First-principles data

Crystal  Symmetry  Theory  Remark  Result
ThIr5(10-10) [P6/mmm]/BaI2(001) [Pnma] interface  -  r²SCAN+rVV10 with HSE06 band edges  this method failed a lab check: a barrier's change between two metals on one substrate  n-SBH 0.92 eV; p-SBH 2.98 eV
LaFe6Si6  P6/mmm  DFT (r2SCAN)  -  shear modulus of elasticity 78.0 GPa; E-modulus 197 GPa; Poisson coefficient 0.26; ρ 6.05 g/cm^3; bulk modulus 136 GPa; universal anisotropy index A^U 0.71